DFT results

At the derived from the RPA on formation and cohesion (on r2SCAN's orbitals) level, Sc₃HfH₈ (Pm3̄m) shows an E_form(RPA) normalised by the number of H atoms of -0.96 eV.